Simulation summary

AlNNb2 (P6_3/mmc) by PBEsol → elastic constant C33 352.9 GPa, elastic constant C44 156.5 GPa, Poisson's ratio (Hill average) 0.259, longitudinal speed of sound in a polycrystal 7.292 km/s, transverse speed of sound in a polycrystal 4.158 km/s, elastic Debye temperature 574.4 K
AlErPd (P-62m) by r2SCAN → volume 19 Å³/atom